DFT results

Crystal; Symmetry; System; Theory; Maximum p-type thermoelectric figure of merit at 600 K (κL scaled from 300 K)
SbSiTe3; R-3, No. 148; temperature: 300; derived from AMSET without the carriers' screening of phonons (r²SCAN's bands fitted to HSE06's, with spin-orbit coupling), and from the phonons' Boltzmann equation (r²SCAN+rVV10); 0.72
BaSiAs2; I-42d, No. 122; temperature: 300; derived from AMSET without the carriers' screening of phonons (r²SCAN's bands fitted to HSE06's, with spin-orbit coupling), and from the phonons' Boltzmann equation (r²SCAN+rVV10); 0.32